First-principles data

| crystal | space group | system | functional | result |
|---|---|---|---|---|
| TaYSrBaO6 | I-4, no. 82 | - | HSE06+BSE | ground-state direct-exciton binding energy 0.893 eV; excitation energy of the lowest-lying bright excitonic state 4.748 eV; n at 589 nm including e–h interaction 2.110 |
| In2GeSe | I-42d, no. 122 | Se antisite on the In site | r2SCAN+rVV10 with HSE06 band edges | number of unpaired electrons in the +1 charge state 0.00; number of unpaired electrons in the 0 charge state 1; number of unpaired electrons in the -1 charge state 0.00 |